DFT results

- Tb₃CuSiSe₇ in P6₃, no. 173, copper-site cobalt, in the growth that favours it most: r2SCAN with HSE06 band edges formation energy with Fermi level in mid gap 0.57 eV
- ScIr4Ge2 in P42/mnm: r2SCAN reflectance (450 nm) 55 %, reflectance (550 nm) 57 %, reflectance (633 nm) 56 %, reflectance (650 nm) 56 %
- CaYCuSe₂S in Cmcm, no. 63, p-type transport: r2SCAN with spin–orbit coupling Seebeck coefficient at 300 K (doping 1e+18 per cm³) 501 μV/K, Seebeck coefficient at 300 K (doping 1e+19 per cm³) 310 μV/K, Seebeck coefficient at 300 K (doping 1e+20 per cm³) 154 μV/K, Seebeck coefficient at 300 K (doping 1e+21 per cm³) 58 μV/K
- orthorhombic LaScO₃ in Pnma, no. 62, mobile electrons: r2SCAN with spin–orbit coupling Seebeck coefficient at 600 K (doping 1e+18 per cm³) -649 μV/K, Seebeck coefficient at 600 K (doping 1e+19 per cm³) -451 μV/K, Seebeck coefficient at 600 K (doping 1e+20 per cm³) -261 μV/K, Seebeck coefficient at 600 K (doping 1e+21 per cm³) -122 μV/K